DFT results

Task: estimate the r²SCAN result for Li₁₀MnFeN₄ [P6/mmm, #191].
Answer: volume of the conventional unit cell 175.2 Å³ and number of atoms in the cell 16

Task: estimate the r²SCAN result for Sr₃Ge₄Se [I4/mcm, #140].
Answer: volume of the conventional unit cell (Z = 4) 875.5 Å³ and volume per atom 27.36 Å³

Task: estimate the r²SCAN result for SrAgTeF [P4/nmm, #129].
Answer: volume of the conventional unit cell 181.9 Å³, number of formula units Z 2 and volume per atom 22.74 Å³

Task: estimate the r²SCAN result for Li3RuC4 [Immm].
Answer: volume of the conventional unit cell 167.5 Å³ and number of atoms in the cell 16

Q: What does r²SCAN give for Al₃AsSb₂ [P-4m2, #115]?
A: The volume of the conventional unit cell is 325.9 Å³ and the number of formula units Z is 2.

Task: estimate the GGA-PBE result for MnP-type PtGe [Pnma, #62].
Answer: volume of the conventional unit cell (Z = 4) 134.7 Å³

Q: What does MACE-MPA-0 (machine-learned potential) give for WRhNi₄ [F-43m, #216]?
A: The volume of the conventional unit cell (24 atoms) is 288.4 Å³ and the volume per atom is 12.01 Å³.

Task: estimate the r²SCAN result for La₄In₃Te [Pm-3m, #221].
Answer: volume of the conventional unit cell 285.5 Å³ and number of formula units Z 1

Task: estimate the r²SCAN result for MgCoGa [I4mm].
Answer: volume of the conventional unit cell (6 atoms) 86.88 Å³

Q: What does GGA-PBEsol give for Ag₄Zn₂SiGeSe₄Te₄ [C2, #5]?
A: The volume of the conventional unit cell is 848.2 Å³ and the number of atoms in the cell is 32.

Q: What does LDA give for Mg₂Zn₂S₃Se [Cmm2, #35]?
A: The volume of the conventional unit cell is 335.1 Å³, the number of formula units Z is 2 and the volume per atom is 20.94 Å³.

Task: estimate the GGA-PBEsol result for LiFeSe₂ [I4₁/amd, #141].
Answer: volume of the conventional unit cell (16 atoms) 270.1 Å³